First-principles data

r2SCAN+rVV10 run on CuP10 (P-1, no. 2) finished: magnetic moment = 0.00 μB/formula unit